Calculated properties

Li2MgGeO4 in P2/c by r2SCAN meta-GGA → cell volume (Z = 2) 139.7 Å³